DFT results

Calculations on monoclinic LaVI5O16 (space group P2_1/c, #14) with HSE06 yield a calculated Eg of 3.7 eV. With r2SCAN, we obtain for tetragonal NaPt4Si3 (space group P4/mmm, #123) a bulk modulus B0 of 161 GPa. With PBEsol, we obtain for monoclinic Cs2NaInCl4 (space group P2/m, #10) a calculated lowest direct band-gap energy E_dir of 2.997 eV. Calculations on MgH2F6 (space group C2/c) with r²SCAN with spin–orbit coupling yield a valence-band spin splitting Δv of 0.00 meV, a valence-band spin-splitting coefficient α of 0.00 eV Å, a conduction-electron spin splitting of 0.00 meV and a spin-splitting strength α in the conduction band of 0.00 eV Å. Calculations on orthorhombic KPbPu2Cl8 (space group Pmmm, #47) with r²SCAN+rVV10 yield a Pu-projected spin moment magnitude from a calculation with spin-orbit coupling of 4.99 μB and a total spin magnetic moment with spin-orbit coupling of 10.70 μB per formula unit. With r2SCAN, we obtain for tetragonal LaPd2SnSb (space group P4/nmm, #129) a NN Pd–Sb separation of 2.61 angstrom, a NN Pd–Sn separation of 2.69 angstrom and a NN La–Sb separation of 3.43 angstrom. With r2SCAN, we obtain for CaBe2Ge2-type LaNi2As2 a superconducting pairing gap of 0.69 meV, a relative width of the superconducting gap distribution of 150 %, a London penetration length of 77 nm, a coherence length ξ of 72 nm, a phonon-enhanced Sommerfeld coefficient of 9.0 mJ/(K² mol of formula units) and a total DOS at the Fermi level (both spins) of 0.38 per eV per atom. With r²SCAN+U, we obtain for CoMnGaO4 (space group P4122) an E above hull of 19 meV atom⁻¹ and a ρ of 5.53 g/cm^3. With r²SCAN with spin–orbit coupling, we obtain for p-type carriers in orthorhombic SiO2 (space group Ibam, #72) a (PF/τ)_max (300 K) of 20 ×10¹⁰ W/(m K² s), a (PF/τ)_max (600 K) of 27 ×10¹⁰ W/(m K² s) and a (PF/τ)_max (900 K) of 27 ×10¹⁰ W/(m K² s). Calculations on Heusler MgNi2Sn with r2SCAN yield a ρ(300 K) of 8 micro-ohm cm. With r²SCAN+rVV10, we obtain for 36.1Bi2O3·42.2BaO·21.8HfO2 glass (remark: a learned potential made the glass) a mass density of 7.220 g/cm^3, an elastic modulus of 40.932 GPa, a mean cationic coordination number ⟨CN⟩ of 5.237, a mean nearest-neighbour bond distance of 2.392 angstrom and a formation energy per atom of -2.212 eV/atom. Calculations on tetragonal Nb3Ru4Zn (space group I4/mmm, #139) with r2SCAN yield an elastic constant C11 of 385 GPa, an elastic constant C12 of 168 GPa, an elastic constant C13 of 179 GPa, an elastic constant C33 of 380 GPa, an elastic constant C44 of 104 GPa and an elastic constant C66 of 73.2 GPa. With r²SCAN+rVV10, we obtain for CaLaTe2 (space group R-3m) an elastic shear modulus of 27.3 GPa, a Young's modulus E of 69.4 GPa, a Poisson ratio (ν) of 0.27, a ρ of 5.52 g/cm^3, a bulk modulus of elasticity of 50.1 GPa and a universal anisotropy index A^U of 2.1. Calculations on P42/mnm RuO2(110) on Pm-3m Ca3SnO(110) with r²SCAN+rVV10 yield a minimum atom–atom distance between film and substrate of 2.12 angstrom and an interface dipole (ID) of 3.27 eV. Calculations on orthorhombic PtVO4 (space group Cmmm, #65) with r2SCAN yield a bulk modulus B0 of 266 GPa. With r²SCAN+rVV10, we obtain for orthorhombic K2NaInAs2 (space group Ibam, #72) an electron effective mass along [001] of 0.15 m0, an electron effective mass along a of 0.16 m0 and an effective mass of electrons along the crystallographic b axis of 0.17 m0.